[SevenNet-0 (machine-learned potential)] In3ScO6 [R3]: volume of the unit cell (hexagonal axes) = 389.2 Å³, number of atoms in the cell = 30